Simulation summary

crystal	space group	theory	result
potassium magnesium zinc fluoride K₂MgZnF₆	Fm-3m	PBEsol	unit cell volume 517.0 Å³; number of formula units Z 4; volume per atom 12.93 Å³
rubidium potassium zinc bromide RbKZnBr₄	Cmcm	r2SCAN	unit cell volume 1055 Å³; number of atoms in the cell 28
Cu₂MgSiS₄	I-42m	HSE06	unit cell volume 302.7 Å³; number of formula units Z 2
Hf4WC2N3	I4mm	SevenNet-l3i5 (machine-learned potential)	unit cell volume 234.6 Å³; number of atoms in the cell 20
SrHg₂Ga₂ intermetallic	I4/mmm	MS-PBEl	unit cell volume 241.9 Å³; number of formula units Z 2; volume per atom 24.19 Å³
Sr7In3O2	Cmmm	r2SCAN	unit cell volume 685.2 Å³; number of atoms in the cell 24
strontium lead titanium oxide SrPbTi₂O₆	P4/mmm	PBE	unit cell volume 123.5 Å³; number of atoms in the cell 10
Cs₂HfTe₃O₁₂	R-3m	r2SCAN	unit cell volume (hexagonal axes) 827.8 Å³; number of formula units Z 3; volume per atom 15.33 Å³
nickel hafnium silicide Ni₂HfSi	P6₃/mmc	r2SCAN	unit cell volume (Z = 2) 107.6 Å³
rubidium copper fluoride RbCu₂F₆	I4₁/amd	r2SCAN	unit cell volume (Z = 4) 519.1 Å³; volume per atom 14.42 Å³
Sc3Ir4In	R-3m	r2SCAN	unit cell volume (hexagonal axes, Z = 3) 396.7 Å³
chromium iron germanide Cr₃Fe₅Ge₃	P3m1	PBE	unit cell volume 134.1 Å³; number of atoms in the cell 11
scandium lutetium aluminum oxide ScLuAl₂O₆	Pmma	SevenNet-0 (machine-learned potential)	unit cell volume 199.3 Å³; number of formula units Z 2
HfNb3C4	Pm-3m	r2SCAN	unit cell volume (8 atoms) 92.14 Å³; volume per atom 11.52 Å³
CuGaP₂Cl₄	Ccce	r2SCAN+rVV10	unit cell volume (64 atoms) 1553 Å³
titanium zinc aluminum silicide Ti₃ZnAl₃Si₂	P-62m	LDA	unit cell volume (Z = 1) 129.5 Å³; volume per atom 14.39 Å³